First-principles data

Crystal  Space group  Case  Theory  Remark  Result  measured
Ge<sub>0.5</sub>In<sub>0.5</sub>Te  #225  random solid solution  r2SCAN+rVV10  -  mixing energy 9.9 meV per atom; ΔH<sub>mix</sub>/[x(1 − x)] 0.079 eV per shared site; D<sub>calc</sub> 6.53 g/cm3; excess volume over the linear Vegard interpolation between end members 0.8 %  -
Na<sub>2</sub>SSnTe<sub>3</sub>Zn  #8  -  DFT-PBEsol  -  average DOS within approximately ±0.2 eV of the Fermi level 0.085 states/eV per atom  -
Cl<sub>10</sub>Cs<sub>3</sub>NW<sub>2</sub>  #139  -  r2SCAN+U+rVV10  -  mean atomic volume 30.0 Å3/atom  -
lutetium nickel borocarbide  #139  -  DFT-r2SCAN  -  T<sub>c</sub> assuming an effective Coulomb repulsion μ* of 0.10 23 K; T<sub>c</sub> assuming an effective Coulomb repulsion μ* of 0.16 16 K  -
Ag<sub>2</sub>S<sub>2</sub>SeSn  #36  Ag<sub>Sn</sub> defect, at the defect's most favorable μ limit  r2SCAN+rVV10 with HSE06 band edges  -  defect formation energy ΔH<sub>D</sub>,q (q = 0, E<sub>F</sub> = E<sub>V</sub>) 1.65 eV; defect formation energy ΔH<sub>D</sub>,q (q = -2, E<sub>F</sub> = E<sub>V</sub>) 3.03 eV; defect formation energy ΔH<sub>D</sub>,q (q = -3, E<sub>F</sub> = E<sub>V</sub>) 4.58 eV  -
Bi<sub>2</sub>S<sub>6</sub>Sr  #162  -  r2SCAN+D3(BJ)  -  formation energy -0.46 eV atom⁻¹  -
PdPt14Sn  Amm2  -  DFT-r2SCAN  -  electric field gradient (EFG) V<sub>zz</sub> at palladium nuclei 4.65 ×10²¹ V/m²; Pd quadrupolar asymmetry parameter η<sub>Q</sub> 0.27; magnitude of C<sub>Q</sub>(Pd) 74.2 MHz; highest-frequency Pd NQR line 22.0 MHz; electric field gradient (EFG) V<sub>zz</sub> at tin nuclei 0.36 ×10²¹ V/m²  -
CuGa<sub>4</sub>Ir<sub>5</sub>  #123  -  DFT-r2SCAN  -  average Bader volume of Ir 17.6 Å3; average Bader volume of Cu 9.8 Å3; average Bader volume of Ga 9.6 Å3  -
Sn2Sb2Se5  P-3m1  S substituting for Se (next to 3 Sb), 20% S  r2SCAN+rVV10  -  unit-cell parameter a 4.082 Å; unit-cell parameter c 16.49 Å; avg. dopant–NN distance (3 neighbors) 2.692 Å; change in average atomic volume -2.110 %  -
Cu2InAlTe4  I-4  electrons  HSE06 with spin–orbit coupling  -  300 K Seebeck coefficient when doped to 1e+18 carriers per cubic centimeter -359 uV/K; 300 K Seebeck coefficient when doped to 1e+19 carriers per cubic centimeter -197 uV/K; 300 K Seebeck coefficient when doped to 1e+20 carriers per cubic centimeter -86 uV/K; 300 K Seebeck coefficient when doped to 1e+21 carriers per cubic centimeter -31 uV/K  -
Cl<sub>4</sub>NpO  #87  -  r2SCAN+rVV10  without LO-TO splitting  highest phonon wavenumber at q = 0 (without LO–TO splitting) 421 cm⁻¹  -
Ir<sub>3</sub>MgSb<sub>4</sub>Sr<sub>2</sub>  #115  -  DFT-r2SCAN  -  unscreened plasma energy of the conduction electrons 4.09 eV; lowest of the three principal unscreened plasma energies 3.15 eV; ħω of the lowest plasmon 15.24 eV; LSPR quality factor −ε′/ε″ (λ = 633 nm) 0.27; solar-weighted absorptance of an optically thick sample 47 %; visible transmittance T<sub>vis</sub> at a film thickness of 10 nm 52 %  -
Cl<sub>6</sub>LiNpRb  #163  -  r2SCAN+U  -  magnetization M 0.33 μB/atom  -
strontium dioxide  #62  -  r2SCAN+rVV10  -  D<sub>calc</sub> 4.46 g/cm3; energy relative to competing phases 28 meV per atom; cohesive energy E<sub>c</sub> 4.69 eV atom⁻¹  SrO2 (I4/mmm): density 4.78 g/cm³
ordered Zr<sub>0.5</sub>Ti<sub>0.5</sub>Te<sub>2</sub>  #12  pressure: 2 GPa  r2SCAN+D3(BJ)  -  average DOS within approximately ±0.2 eV of the Fermi level 0.326 states/eV per atom  -
monoclinic ZrS<sub>3</sub>(001) grown on triclinic CaGe<sub>2</sub>O<sub>5</sub>(10-1)  -  -  r2SCAN+rVV10  -  work of separation per unit area 0.35 J/m²; shortest nearest-neighbor distance across the interface 2.86 Å; interface dipole barrier 0.01 eV  -